{"compound": "InGaSSe2", "space_group": "#9", "method": "vdW-DF3-opt1", "cell volume (Z = 4) [Å³]": 508.0}
{"compound": "Co2PtAl4 intermetallic", "space_group": "#44", "method": "GGA-PBEsol", "cell volume [Å³]": 184.6, "number of formula units Z": 2, "volume per atom [Å³]": 13.19}
{"compound": "SrTa2O6", "space_group": "P4/mmm", "method": "r²SCAN", "cell volume (Z = 1) [Å³]": 123.8}
{"compound": "Cd4Te3Se", "space_group": "P-43m", "method": "Stillinger-Weber (force field)", "cell volume [Å³]": 258.6, "number of formula units Z": 1, "volume per atom [Å³]": 32.33}